Simulation summary

We ran r²SCAN+U on triclinic LiVO(PO4) [P-1] and found that its energy above the hull (EAH) is 11 meV/atom and its density is 3.31 g/cm^3. We ran r2SCAN on cubic Lu2CrH6 [Fm-3m] and found that its energy above the hull (EAH) is 69 meV/atom, its E_coh is 3.45 eV/atom and its density is 8.65 g/cm^3. We ran r2SCAN on monoclinic Tl8HfMo6O24 [C2/m] and found that its energy above the hull (EAH) is 0.0 meV/atom, its E_coh is 5.14 eV/atom, its density is 6.53 g/cm^3 and its formation energy E_f calculated with spin–orbit coupling (SOC) is -1.894 eV/atom. When monoclinic AgMnO4 [P21/c] is calculated with r2SCAN, the energy above the hull (EAH) is 75 meV/atom, the E_coh is 3.90 eV/atom and the density is 4.66 g/cm^3. Experiment gives it a density of 4.49 g/cm³ (298 K). We ran r²SCAN+rVV10 on monoclinic C5H5BBrNO2 [P21/c] and found that its energy above the hull (EAH) is 316 meV/atom, its E_coh is 5.03 eV/atom and its density is 2.03 g/cm^3. When monoclinic NdAgP4O12 [P21/c] is calculated with r2SCAN (remark: 4f levels left out), the energy above the hull (EAH) is 0.0 meV/atom and the density is 3.95 g/cm^3. We ran r²SCAN+rVV10 on monoclinic Fr2Li3At5 [C2/m] and found that its energy above the hull (EAH) is 7 meV/atom, its density is 6.00 g/cm^3 and its formation energy E_f calculated with spin–orbit coupling (SOC) is -1.195 eV/atom. We ran r2SCAN on TbTmCF2 [P3m1] (remark: 4f levels left out) and found that its energy above the hull (EAH) is 4 meV/atom and its density is 8.77 g/cm^3. When monoclinic KBeScF6 [P21/m] is calculated with r2SCAN, the energy above the hull (EAH) is 0.0 meV/atom, the E_coh is 5.33 eV/atom and the density is 3.25 g/cm^3. We ran r2SCAN on monoclinic RbLiBeCl4 [P21/m] and found that its energy above the hull (EAH) is 20 meV/atom, its E_coh is 3.59 eV/atom and its density is 2.46 g/cm^3. We ran r²SCAN+U on monoclinic BaCo(PO4)2 [C2/m] and found that its energy above the hull (EAH) is 79 meV/atom and its density is 4.21 g/cm^3. When monoclinic Pb2UCl8 [C2/m] is calculated with r²SCAN+rVV10, the energy above the hull (EAH) is 55 meV/atom, the E_coh is 3.81 eV/atom and the density is 4.77 g/cm^3. We ran r²SCAN+U on orthorhombic NiCrO4 [Cmcm] and found that its energy above the hull (EAH) is 0.0 meV/atom and its density is 4.19 g/cm^3. When orthorhombic Ra2SrTi3O9 [Cmm2] is calculated with r2SCAN, the energy above the hull (EAH) is 17 meV/atom, the E_coh is 6.28 eV/atom, the density is 6.94 g/cm^3 and the formation energy E_f calculated with spin–orbit coupling (SOC) is -3.327 eV/atom. When C6H7ClCoN2O3 [P21/c] is calculated with r²SCAN+rVV10, the energy above the hull (EAH) is 227 meV/atom, the E_coh is 4.78 eV/atom and the density is 2.06 g/cm^3. When monoclinic C13H17FO3S [P21] is calculated with r²SCAN+rVV10, the energy above the hull (EAH) is 165 meV/atom, the E_coh is 4.66 eV/atom and the density is 1.44 g/cm^3.